We ran DFT (r2SCAN) on HoCo3Cu2 [No. 191] and found that its largest sphere-integrated spin magnetic moment (4f moments omitted) is 1.73 μB.